First-principles data

PBEsol, fully quasi-harmonic predicts that orthorhombic Th3GeC (Cmcm) has a mean linear thermal expansion at 300 K in the full quasi-harmonic approximation by PBEsol of 8.3 10⁻⁶/K.
PBEsol, fully quasi-harmonic gives cubic TmSb (Fm-3m) a mean linear thermal expansion at 300 K in the full quasi-harmonic approximation by PBEsol of 10.7 10⁻⁶/K.
PBEsol, fully quasi-harmonic gives orthorhombic LaVTcB6 (Imm2) a mean linear thermal expansion at 300 K in the full quasi-harmonic approximation by PBEsol of 6.1 10⁻⁶/K.
PBEsol gives TbMg3 (Fm-3m) a mean linear thermal expansion at 300 K in the full quasi-harmonic approximation by PBEsol of 19.8 10⁻⁶/K, a share of the other modes' expansion at 300 K that stiffening modes cancel, by PBEsol of 0.0 % and an adiabatic warming under pressure at 300 K by PBEsol of 9.9 K/GPa.
PBEsol predicts that monoclinic TbNbO4 has a mean linear thermal expansion at 300 K in the full quasi-harmonic approximation by PBEsol of 9.5 10⁻⁶/K and a share of the positive part of the expansion at 300 K that modes with a negative Grüneisen parameter cancel, by PBEsol of 0.0 %.
PBEsol predicts that Tm2Cd4Zn3 (C2/m) has a mean linear thermal expansion at 300 K in the full quasi-harmonic approximation by PBEsol of 21.0 10⁻⁶/K, a share of the other modes' expansion at 300 K that stiffening modes cancel, by PBEsol of 0.0 % and a mismatch with 21 × 10⁻⁶/K of the mean linear thermal expansion at 300 K by PBEsol of 2.7 10⁻⁶/K.
PBEsol predicts that Dy2CuP2 (P63/mmc) has a mean linear thermal expansion at 300 K in the full quasi-harmonic approximation by PBEsol of 9.7 10⁻⁶/K.
PBEsol gives NaCl-type YbSe a mean linear thermal expansion at 300 K in the full quasi-harmonic approximation by PBEsol of 15.9 10⁻⁶/K and a share of the other modes' expansion at 300 K that stiffening modes cancel, by PBEsol of 0.0 %.
PBEsol predicts that trigonal Li3Tl2Pb (P-3m1) has a mean linear thermal expansion at 300 K in the full quasi-harmonic approximation by PBEsol of 43.1 10⁻⁶/K, a share of the other modes' expansion at 300 K that stiffening modes cancel, by PBEsol of 0.0 % and an adiabatic warming under pressure at 300 K by PBEsol of 16.0 K/GPa.
PBEsol predicts that rock-salt HoBi has a mean linear thermal expansion at 300 K in the full quasi-harmonic approximation by PBEsol of 11.7 10⁻⁶/K and a share of the other modes' expansion at 300 K that stiffening modes cancel, by PBEsol of 1 %. Experimentally, HoBi (Fm-3m) has a linear thermal expansion coefficient of 10.5 10⁻⁶/K (300 K).
PBEsol predicts that hexagonal Li3Tl7 (P63mc) has a mean linear thermal expansion at 300 K in the full quasi-harmonic approximation by PBEsol of 44.0 10⁻⁶/K, a share of the other modes' expansion at 300 K that stiffening modes cancel, by PBEsol of 0.0 % and an adiabatic warming under pressure at 300 K by PBEsol of 17.8 K/GPa.
PBEsol gives hexagonal Zr5SiBi3 (P63/mcm) a mean linear thermal expansion at 300 K in the full quasi-harmonic approximation by PBEsol of 10.9 10⁻⁶/K, a share of the other modes' expansion at 300 K that stiffening modes cancel, by PBEsol of 0.0 % and a mismatch with 8 × 10⁻⁶/K of the mean linear thermal expansion from 300 to 1000 K by PBEsol of 2.8 10⁻⁶/K.